First-principles data

When La4Cu2N in I4/mmm is calculated with r2SCAN meta-GGA, the 5d-projected electron count per La site in the occupied bands is 2.1, the centroid of the occupied La 5d PDOS (E_F = 0) is -1.51 eV, the 4f-projected electron count per La site in the occupied bands is 0.2, the centroid of the occupied La 4f PDOS (E_F = 0) is -1.78 eV, the 3d-projected electron count per Cu site in the occupied bands is 9.7 and the centroid of the occupied Cu 3d PDOS (E_F = 0) is -3.03 eV.
When LaCu2ZnGa in I-4m2, #119 is calculated with r2SCAN meta-GGA, the 5d-projected electron count per La site in the occupied bands is 2.4, the centroid of the occupied La 5d PDOS (E_F = 0) is -2.25 eV, the 4f-projected electron count per La site in the occupied bands is 0.2, the centroid of the occupied La 4f PDOS (E_F = 0) is -1.62 eV, the 3d-projected electron count per Cu site in the occupied bands is 9.7 and the centroid of the occupied Cu 3d PDOS (E_F = 0) is -3.21 eV.